First-principles data

monoclinic NbTe2 [C2/m] was studied in r2SCAN+D3(BJ), where its heat of formation equals -0.5 eV/atom.
orthorhombic Ag2GeS3 [No. 44] was studied in r2SCAN, where its heat of formation equals -0.3 eV/atom. Experimentally, Ag2GeS3 (Cmc21) has a formation enthalpy of -198 kJ/mol, or -0.342 eV/atom (298 K, EMF).